{"compound": "HAlO2", "space_group": "Pmn2_1, no. 31", "method": "MACE-MPA-0+D3(BJ) (machine-learned potential)", "unit-cell volume (8 atoms) [Å³]": 56.75, "volume per atom [Å³]": 7.094}
{"compound": "Be4SeS3", "space_group": "P-43m, no. 215", "method": "SCAN", "unit-cell volume [Å³]": 120.8, "number of formula units Z": 1}
{"compound": "C4H6O2S2", "space_group": "P-1, no. 2", "method": "r2SCAN+rVV10", "unit-cell volume (Z = 2) [Å³]": 289.8}
{"compound": "NbMo6", "space_group": "R-3m, no. 166", "method": "PBEsol", "unit-cell volume (hexagonal axes) [Å³]": 327.5, "number of atoms in the cell": 21, "volume per atom [Å³]": 15.59}
{"compound": "ScAlO3", "space_group": "R-3, no. 148", "method": "MACE-MPA-0 (machine-learned potential)", "unit-cell volume (hexagonal axes, 30 atoms) [Å³]": 308.8}
{"compound": "Na3Ca2TaO6", "space_group": "Fddd, no. 70", "method": "HSE06", "unit-cell volume (96 atoms) [Å³]": 1226, "volume per atom [Å³]": 12.77}
{"compound": "Sr4Ca3Au2", "space_group": "C2/m, no. 12", "method": "PET-MAD-S 1.6 (machine-learned potential)", "unit-cell volume (18 atoms) [Å³]": 722.4}
{"compound": "CdZn3S4", "space_group": "P-4m2, no. 115", "method": "HSE12+SOC", "unit-cell volume [Å³]": 169.2, "number of formula units Z": 1}
{"compound": "TiO2(B)", "method": "rigid-ion Morse (force field)", "remark": "doubtful: it relaxed to a cell whose proportions differ from the given one's by over 8%", "unit-cell volume (24 atoms) [Å³]": 294.0}
{"compound": "Zr2Co3Ni", "space_group": "R-3m, no. 166", "method": "rVV10", "unit-cell volume (hexagonal axes, 18 atoms) [Å³]": 251.6}
{"compound": "Na2InSbI6", "space_group": "R3", "method": "PBEsol", "unit-cell volume (hexagonal axes, 30 atoms) [Å³]": 1192}
{"compound": "NiZn5", "space_group": "P-62m, no. 189", "method": "r2SCAN", "unit-cell volume (Z = 1) [Å³]": 78.36}